At the r2SCAN level, Ca2Pd4AgGa3 [P-4m2] shows a NN Pd–Ga separation of 2.45 Å, a NN Pd–Ag separation of 2.68 Å and a NN Ca–Pd separation of 3.08 Å.
According to r2SCAN, Au3PO6 [Cmmm] (remark: doubtful) has a DOS within ~0.2 eV of EF of 0.261 states/eV per atom.
According to PBEsol, ordered CdS0.6Se0.4 [Cm] has a calculated maximum bandgap in the neighbourhood of the Fermi energy of 0.660 eV and a calculated E_gap (HOMO-LUMO) of 0.660 eV.
According to HSE06, C12H16Cl4N2O6Pt [P-1] has a calculated band-gap energy of 2.61 eV.
At the r2SCAN level, Sc6BSe5 [C2/m] shows a wavelength of the dip in reflectivity of 420 nm and a reflectance at the local minimum of the reflection spectrum of 23 %.
At the r2SCAN+rVV10 level, RbTl(SeH)2 [I4/m] shows an in-plane electron effective mass m*ab of 0.26 m₀ and an effective electron mass in the c direction of 0.25 m₀.
According to WC, BaCoS2O8 [C2/m] has a calculated band-gap energy of 0.31 eV.
According to r2SCAN with spin–orbit coupling, Al2SiS [I-42d] has an intrinsic Saa(900 K) of -437 uV/K and a Sc (undoped, 900 K) of -350 uV/K.